Nb3MoO8 (space group Cmmm, no. 65) by DFT-PBEsol (remark: doubtful) -> cell volume 275.2 Å³, number of formula units Z 2
Zr5VAu2 (space group P-4m2, no. 115) by DFT-HSE06 (remark: not the ground state) -> cell volume (Z = 1) 160.5 Å³
Lu4SnGe2O12 (space group C2/m, no. 12) by DFT-HSE06 -> cell volume (Z = 2) 444.2 Å³, volume per atom 11.69 Å³
CrMnGeC (space group P63mc, no. 186) by DFT-PBE -> cell volume (Z = 2) 89.20 Å³, volume per atom 11.15 Å³